{"formula": "Pb2DyUS6 (lead dysprosium uranium sulfide)", "sg": "#146", "xc": "r2SCAN+rVV10 shifted to the HSE06 gap", "remark": "4f levels left out", "computed energy difference ΔE (absorption onset minus band gap) [eV]": 0.30, "direct-transition absorption onset at α = 10 × 10⁴ cm⁻¹ [eV]": 2.67, "optical absorption coefficient for vertical transitions at a wavelength of 589 nm [per μm]": 0.00, "photovoltaic efficiency limit of a 0.5 μm film from direct optical transitions [%]": 11.6}
{"formula": "AgAl2Te3Br", "sg": "#8", "xc": "r2SCAN+rVV10", "ΔE_hull [meV per atom]": 43, "atomisation energy per atom [eV per atom]": 3.36, "theoretical density [g/cm³]": 4.63, "spin-orbit-corrected formation energy per atom [eV per atom]": -0.548}
{"formula": "perovskite SmMnO3", "xc": "r2SCAN+U", "specific heat cv at 298 K [kJ/(kg K)]": 0.391}
{"formula": "C14H17N5", "sg": "P-1", "xc": "r2SCAN+rVV10 shifted to the HSE06 gap", "n(589 nm) at 51° from c": 1.55, "refractive index for 589 nm light polarised at an angle of 43° to the a-axis": 1.95, "refractive index at 589 nm in a direction 37° from the b axis": 2.15}
{"formula": "Hf-Ti-Al compound HfTi2Al", "sg": "#63", "xc": "r2SCAN", "magnitude of e²qQ/h at the Ti site [MHz]": 13.4, "highest Ti NQR frequency [MHz]": 2.80, "EFG tensor eigenvalue Vzz for Al [×10²¹ V/m²]": 0.08, "electric field gradient asymmetry η at the aluminum nucleus": 0.46, "magnitude of e²qQ/h at the Al site [MHz]": 0.284, "highest Al NQR frequency [MHz]": 0.082}
{"formula": "ordered CdTe0.75Se0.25", "sg": "#25", "case": "tellurium monovacancy (V_Te), Wyckoff 1c, x = 0.5, y = 0, z = 0.26", "xc": "r2SCAN+rVV10 with HSE06 band edges", "remark": "further charges may be stable", "ZPL of the conduction-band-to-defect transition (initial charge state +1) [eV]": 1.13, "relaxation energy E_rel (electron capture, initial charge +1) [eV]": 0.78, "average vibrational quantum for electron capture by a centre of charge +1 [meV]": 9, "lower bound on the Huang–Rhys factor S for electron capture in charge state +1": 87.7, "classical energy barrier to non-radiative electron capture by the defect in charge state +1 [eV]": 0.04}
{"formula": "K2InBiCl6", "sg": "R3", "case": "+1.12% shear strain between [11-20] and [0001]", "xc": "PBEsol", "frequency of the lowest Γ-point optical mode (negative values denote imaginary frequencies) [cm^-1]": 51.33, "average electronic part of the relative permittivity": 3.828, "long-wavelength index of refraction (isotropic average)": 1.957}
{"formula": "La-Cu-Ga compound LaCu2Ga", "sg": "#166", "xc": "MACE-MPA-0 (machine-learned potential)", "heat of formation [eV per atom]": -0.34}
{"formula": "α-Na2UO4", "case": "gap: G0W0, wavelength: 193, period: 100, width: 30, height: 150", "xc": "Meep, on r2SCAN with the gap of G0W0@r2SCAN", "wire-grid polarizer extinction ratio at 193 nm [dB]": 9.3, "pass-axis transmittance of the wire grid at 193 nm [%]": 57}
{"formula": "RbZnVCl6 (rubidium zinc vanadium chloride)", "sg": "#5", "xc": "r2SCAN+U+rVV10", "ΔE_hull [meV per atom]": 34, "theoretical density [g/cm³]": 2.78}
{"formula": "ordered InAs0.75P0.25", "sg": "#25", "xc": "r2SCAN+rVV10 and r2SCAN", "largest thickness-shear coupling k² [%]": 0.1, "maximum e31,f [C/m2]": 0.06, "maximum energy harvesting figure of merit [GPa]": 0}
{"formula": "Bi2SbSe3", "sg": "#164", "xc": "r2SCAN+rVV10", "remark": "metallic, and in good metals electrons carry most of the heat", "Pugh ratio (K/G)": 1.70, "longitudinal sound velocity [km s⁻¹]": 2.91, "transverse acoustic velocity [km s⁻¹]": 1.67, "mean sound velocity vm [km s⁻¹]": 1.86, "θ_Debye [K]": 179, "glass limit of κ_lat [W/(m K)]": 0.36}
{"formula": "PdSe2 (palladium selenide)", "sg": "#205", "case": "(001) facet, slab thickness = 6.2 Å", "xc": "r2SCAN", "average nearest-neighbor distance ⟨dNN⟩ [angstrom]": 2.468, "separation of the film's two opposite outermost atomic planes [angstrom]": 4.785, "shortest interatomic distance d_min [angstrom]": 2.433}
{"formula": "La3ScSe4", "sg": "Cmmm", "xc": "r2SCAN+rVV10", "CIE L*": 56, "colour parameter a*": 13, "color parameter b*": 20, "CIELAB chroma C*": 23}
{"formula": "Pb2Hg3S4Se", "sg": "Imm2", "xc": "r2SCAN", "remark": "doubtful", "conduction-band effective mass [m_e]": 0.43}
{"formula": "KHPo", "sg": "#6", "xc": "r2SCAN+rVV10", "bare intraband plasma frequency ħω_p [eV]": 3.33, "minimum unscreened ħω_p over polarizations [eV]": 0.70, "position of the lowest plasmon resonance [eV]": 2.94, "interband absorption edge [eV]": 3.66, "spectral width of the transmission window above the plasmon [eV]": 0.71, "solar absorptance at zero transmittance [%]": 64}
{"formula": "Ti-Mo compound TiMo5", "sg": "#65", "xc": "r2SCAN", "shear elastic modulus [GPa]": 109, "Young's modulus [GPa]": 284, "Poisson ratio": 0.31, "theoretical density [g/cm³]": 9.37, "inverse volume compressibility [GPa]": 245, "universal anisotropy index (5G_V/GR + KV/KR − 6)": 0.31}
{"formula": "Ta6Sn2As", "sg": "P-62m", "xc": "PET-MAD-S 1.6 (machine-learned potential)", "remark": "without LO-TO splitting", "highest phonon wavenumber at q = 0 (without LO–TO splitting) [cm^-1]": 278}
{"formula": "H2P2ZrO6", "case": "nitrogen on the oxygen site (N_O) in a sheet, substituted fraction x = 1/18", "xc": "LDA", "remark": "doubtful", "ionization potential (IP) [eV]": 6.12}
{"formula": "Ta0.733Nb0.267N", "sg": "P-6m2", "case": "random alloy", "xc": "r2SCAN", "mixing energy [meV per atom]": -2.2, "Ω (regular solution model) [eV per shared site]": -0.023, "theoretical density [g/cm³]": 13.19, "volume expansion relative to Vegard's rule [%]": 0.0}
{"formula": "ScVGe", "sg": "P4/nmm", "xc": "r2SCAN", "remark": "the magnetic order is undecided", "highest magnetic moment on any atom [μB]": 0.24, "μ0M [T]": 0.14, "absolute spin polarisation at the Fermi level [%]": 36, "magnetic energy difference ΔE = E_other − EFM (lowest-energy other order) [meV per magnetic atom]": 2.4}
{"formula": "bcc V", "case": "substitutional tin (Sn_V), substituted fraction x = 1/32", "xc": "HSE06", "density of states N(E) averaged over approximately EF ± 0.4 eV [states/eV per atom]": 1.062}
{"formula": "Cs-Tl-In compound Cs7Tl6In5", "sg": "#161", "xc": "r2SCAN+rVV10", "computed E_gap [eV]": 0.49}
{"formula": "CaZrB4 (calcium zirconium boride)", "sg": "#191", "xc": "r2SCAN", "EFG tensor eigenvalue Vzz for Ca [×10²¹ V/m²]": -2.19, "electric field gradient asymmetry η at the calcium nucleus": 0.00, "magnitude of e²qQ/h at the Ca site [MHz]": 2.16, "highest Ca NQR frequency [MHz]": 0.464, "EFG tensor eigenvalue Vzz for Zr [×10²¹ V/m²]": 4.91, "electric field gradient asymmetry η at the zirconium nucleus": 0.00}